Simulation summary

| Formula | Space group | System | Theory | Intragranular κ$_{lat}$ along the a axis (grain size 100 nm) [W m⁻¹ K⁻¹] | Lattice thermal conductivity along the b axis within a single 100 nm grain [W m⁻¹ K⁻¹] | κ$_{L}$ along c in a single 100 nm grain [W m⁻¹ K⁻¹] |
|---|---|---|---|---|---|---|
| barium magnesium manganese telluride (BaMgMnTe$_{3}$) | Cmcm, orthorhombic | for T = 300 K | r2SCAN+rVV10 | 1.2 | 0.76 | 0.63 |
| Sr4ZrN4 | P-1 | at 300 K | DFT-r2SCAN | 2.1 | 2.1 | 2.1 |
| Fe$_{2}$(SeO$_{4}$)$_{3}$ | R-3, rhombohedral | for T = 300 K | r2SCAN+U | 1.2 | 1.2 | 1.1 |
| K$_{2}$MgMo$_{2}$O$_{8}$·2H$_{2}$O | P-1, triclinic | for T = 300 K | DFT-r2SCAN | 1.7 | 1.5 | 1.4 |
| Ca3GaP3 | Cmce | at 600 K | DFT-r2SCAN | 1.2 | 1.2 | 1.3 |
| RbSbO2 | C2/c | at 300 K | DFT-r2SCAN | 1.4 | 0.60 | 2.6 |
| barium manganese titanium oxide (Ba$_{3}$MnTi$_{2}$O$_{9}$) | P6$_{3}$mc, hexagonal | for T = 300 K | r2SCAN+U | 3.3 | 3.3 | 3.1 |
| LaEuI4 | C2/c | at 600 K | r2SCAN+rVV10 | 0.46 | 0.29 | 0.41 |